{"formula": "magnesium orthoborate", "sg": "Pnnm, No. 58", "xc": "PBE+D3", "ε_inf": 2.90}
{"formula": "CaPdRuGe₂", "sg": "I4̄m2, No. 119", "xc": "GGA-PBEsol", "atomic volume [Å3/atom]": 17.8}
{"formula": "C16H17N3O3", "sg": "P-1", "xc": "r2SCAN+rVV10", "E(VB) − E(VB−1) [eV]": 0.05}
{"formula": "a-Si₀.₃₂B₀.₄₅N₀.₂₃ (2.459 g/cm3)", "xc": "r2SCAN+rVV10", "remark": "a learned potential made the glass; the alloy has partly unmixed; this method failed its lab check; its conductivities tend to be low", "Allen–Feldman thermal conductivity κ_AF at 300 K [W/m·K]": 0.978, "thermal diffusivity (300 K) [mm²/s]": 0.473}
{"formula": "half-Heusler MgNiBi", "sg": "F-43m", "xc": "r²SCAN", "optical dielectric constant (real part, 633 nm)": 0.26, "imaginary permittivity ε″ at 633 nm": 4.2}
{"formula": "Sr₃PuO₆", "sg": "R3̄, No. 148", "xc": "r2SCAN+U", "total magnetic moment per atom [Bohr magnetons per atom]": 0.20}
{"formula": "RbAuBr3", "sg": "C2/m", "case": "electrons", "xc": "HSE06 + spin-orbit coupling", "highest power factor normalised by the relaxation time at 300 K [×10¹⁰ W/(m K² s)]": 11, "highest power factor normalised by the relaxation time at 600 K [×10¹⁰ W/(m K² s)]": 19, "highest power factor normalised by the relaxation time at 900 K [×10¹⁰ W/(m K² s)]": 27}
{"formula": "KGe₃TaO₉", "sg": "P6̄c2, No. 188", "xc": "r²SCAN", "maximum Pockels coefficient r_max [pm/V]": 0.44, "maximum electro-optic figure of merit n³r [pm/V]": 2.20, "maximum electro-optic figure of merit n³r/ε (ε along the field) [pm/V]": 0.25}
{"formula": "HoRh₂P₂", "sg": "P4/nmm, No. 129", "xc": "r²SCAN", "ΔE_f [eV/atom]": -1.19}
{"formula": "CdPbSSe", "sg": "P3m1, No. 156", "case": "constrained to the CdHgSSe lattice", "xc": "PET-OMat-S (machine-learned potential)", "lowest q = 0 optical phonon frequency ν_opt (minus sign if imaginary) [cm^-1]": -33.79}
{"formula": "Mn₂PdS₄", "sg": "Fd3̄m, No. 227", "xc": "r²SCAN", "450 nm reflectance [%]": 40, "550 nm reflectance [%]": 33, "633 nm reflectance [%]": 47, "650 nm reflectance [%]": 47}
{"formula": "NaLaLiInCl₆", "sg": "R3, No. 146", "xc": "PET-OMAD-S (machine-learned potential)", "ΔE_f [eV/atom]": -1.71}
{"formula": "Re₂Sn₃Te₁₀", "sg": "P3̄m1, No. 164", "xc": "r2SCAN+rVV10", "D(E) averaged from about 0.4 eV below to about 0.4 eV above E_F [states/eV per atom]": 0.682}
{"formula": "trirutile nickel antimonate", "xc": "r²SCAN", "pressure coefficient dν/dP of the highest optical mode at Γ [cm⁻¹ per GPa]": 5.92, "Grüneisen parameter γ of the highest Γ-point mode": 1.49, "pressure derivative of the highest Raman-active phonon frequency [cm⁻¹ per GPa]": 5.92, "min. mode Gruneisen parameter at Γ (wavenumbers over 50 cm⁻¹)": -5.65, "hydrostatic bulk modulus [GPa]": 200, "highest Γ-point phonon frequency without LO–TO splitting [cm^-1]": 792}
{"formula": "AgCuHgSiS4", "sg": "I-4", "case": "P on Si's site", "xc": "r2SCAN with HSE06 band edges", "E(+/0) - E_VBM [eV]": 1.45, "E_CBM - E(+/0) [eV]": 0.01}
{"formula": "Ca₂BiPtO₆", "sg": "P2₁/c, No. 14", "xc": "r²SCAN", "G-modulus [GPa]": 55.8, "E-modulus [GPa]": 148, "Poisson's ratio (μ)": 0.33, "density ρ [g/cm^3]": 7.39, "K [GPa]": 140, "universal anisotropy index A^U": 0.52}